Calculated properties

* AgGaTeSe [Cc, #9]: r2SCAN+rVV10 cell volume V 435.4 Å³, number of atoms in the cell 16
* Cd2MgSe3 [Imm2]: DFT (LDA) unit cell volume 317.8 Å³, number of atoms in the cell 12, volume per atom 26.48 Å³
* Na₂MgI₄ [Cmmm, #65]: hybrid DFT (HSE06) unit cell volume (Z = 2) 518.8 Å³, volume per atom 37.06 Å³
* WRu₅Si₄ [P4/mmm, #123]: hybrid DFT (HSE06) volume of the unit cell (10 atoms) 126.2 Å³
* Cs₄H₂Te [Cmmm, #65]: r2SCAN+rVV10 conventional cell volume 627.5 Å³, number of formula units Z 2
* LiPdIn₂ [Fm-3m, #225]: DFT (r2SCAN) volume of the unit cell (Z = 4) 281.3 Å³, volume per atom 17.58 Å³
* Ni5Cu6 [C2/m]: DFT-PBEsol unit cell volume 238.4 Å³, number of atoms in the cell 22
* Y₂Pd₃Ge₅ [Ibam, #72]: DFT (r2SCAN) unit-cell volume (Z = 4) 740.0 Å³
* WC-type NbN [P-6m2]: RPBE+SOC unit-cell volume 22.16 Å³, number of formula units Z 1
* InAl₃P₃As [P3m1, #156]: r2SCAN+D3(BJ) volume of the unit cell 176.8 Å³, number of formula units Z 1, volume per atom 22.10 Å³
* InSiSe [R-3m, #166]: DFT (r2SCAN) unit cell volume (hexagonal axes) 488.7 Å³, number of atoms in the cell 18
* ScIn₅Al₆O₁₈ [Cm, #8]: DFT (r2SCAN) unit-cell volume 701.4 Å³, number of atoms in the cell 60, volume per atom 11.69 Å³
* FeB (iron monoboride) [Pnma, #62]: DFT-PBEsol conventional cell volume 61.86 Å³, number of formula units Z 4, volume per atom 7.732 Å³
* AgLiClBr [P3m1, #156]: DFT-PBEsol cell volume V 99.07 Å³, number of atoms in the cell 4
* TiV₅Sb₂ [P-4m2, #115]: DFT (r2SCAN) volume of the conventional unit cell 121.6 Å³, number of atoms in the cell 8
* V6O13 [C2/m]: r2SCAN0 conventional cell volume 427.5 Å³, number of atoms in the cell 38
* HfRh3 [Pm-3m]: PET-OMat-S (machine-learned potential) volume of the conventional unit cell 61.08 Å³, number of atoms in the cell 4, volume per atom 15.27 Å³
* Ni₆ZnGa [P4/mmm, #123]: DFT (r2SCAN) volume of the unit cell 88.40 Å³, number of formula units Z 1
* IrO(NO₃)₂ [P2₁/m, #11]: r2SCAN+rVV10 volume of the conventional unit cell (Z = 2) 257.8 Å³, volume per atom 12.89 Å³
* CdPb₄S₅ [I4/mmm, #139]: DFT-PBEsol cell volume 494.3 Å³, number of formula units Z 2
* InB3Sb4 [P-4m2]: MACE-MPA-0 (machine-learned potential) (remark: doubtful: it relaxed to a cell whose proportions differ from the given one's by over 8%) unit cell volume 175.1 Å³, number of formula units Z 1
* B1 lead telluride: SCAN conventional cell volume (8 atoms) 272.5 Å³, volume per atom 34.06 Å³
* TmS2 [P21/c]: DFT (r2SCAN) cell volume 232.3 Å³, number of atoms in the cell 12, volume per atom 19.36 Å³
* ZrNbMo4 [P-3m1]: DFT (r2SCAN) unit cell volume (6 atoms) 100.8 Å³